r2SCAN+U gives Ca3CoScO6 [R-3c] (at 300 K) a median speed (heat carriers along the best direction) of 3.4 km/s and a median lifetime (heat carriers along the best direction) of 4.1 ps.

DFT (r2SCAN) gives Au2SrP4 [#70] (at a temperature of 600 K) a median speed (heat carriers along the best direction) of 1.5 km/s and a median lifetime (heat carriers along the best direction) of 1.9 ps.

DFT (r2SCAN) gives BaGeB2O6 [#148] (at a temperature of 600 K) a median speed (heat carriers along the worst direction) of 2.0 km/s and a median lifetime (heat carriers along the worst direction) of 7.9 ps.

r2SCAN+rVV10 predicts that manganese bismuth telluride [#166] (at a temperature of 300 K) has a median speed (heat carriers along the best direction) of 1.0 km/s and a median lifetime (heat carriers along the best direction) of 11 ps.

r2SCAN+rVV10 predicts that Ba2PCl [#166] (at a temperature of 300 K) has a median speed (heat carriers along the best direction) of 1.4 km/s and a median lifetime (heat carriers along the best direction) of 8.9 ps.

DFT (r2SCAN) predicts that W2CuTmO8 [#13] (at a temperature of 300 K) has a median speed (heat carriers along the worst direction) of 1.4 km/s and a median lifetime (heat carriers along the worst direction) of 4.3 ps.

DFT (r2SCAN) predicts that GaAuS2 [#9] (at a temperature of 300 K) has a median speed (heat carriers along the worst direction) of 1.2 km/s and a median lifetime (heat carriers along the worst direction) of 38 ps.

r2SCAN+U gives NiKAsO4 [#148] (at a temperature of 300 K) a median speed (heat carriers along the best direction) of 2.5 km/s and a median lifetime (heat carriers along the best direction) of 16 ps.

DFT (r2SCAN) gives CaGeP2O8 [#15] (at a temperature of 300 K) a median speed (heat carriers along the worst direction) of 2.2 km/s and a median lifetime (heat carriers along the worst direction) of 6.0 ps.

r2SCAN+rVV10 gives SiSeS [#14] (at a temperature of 600 K) a median speed (heat carriers along the best direction) of 1.8 km/s and a median lifetime (heat carriers along the best direction) of 4.9 ps.

r2SCAN+rVV10 predicts that Y2TeSe2 [#71] (at a temperature of 300 K) has a median speed (heat carriers along the best direction) of 2.2 km/s and a median lifetime (heat carriers along the best direction) of 5.3 ps.

DFT (r2SCAN) gives VCuAgO4 [#82] (at a temperature of 300 K) a median speed (heat carriers along the best direction) of 1.7 km/s and a median lifetime (heat carriers along the best direction) of 2.5 ps.

r2SCAN+rVV10 gives SnCaI4 [#12] (at a temperature of 300 K) a median speed (heat carriers along the worst direction) of 0.74 km/s and a median lifetime (heat carriers along the worst direction) of 15 ps.

r2SCAN+rVV10 predicts that Sn3IrS8 [C2/m] (at 300 K) has a median speed (heat carriers along the worst direction) of 1.1 km/s and a median lifetime (heat carriers along the worst direction) of 83 ps.

DFT (r2SCAN) predicts that RbFe2S3 [Cmcm] (at 300 K) has a median speed (heat carriers along the best direction) of 2.2 km/s and a median lifetime (heat carriers along the best direction) of 3.3 ps.

r2SCAN+rVV10 gives 2H-lanthanum(II) bromide (at a temperature of 300 K) a median speed (heat carriers along the best direction) of 1.4 km/s and a median lifetime (heat carriers along the best direction) of 15 ps.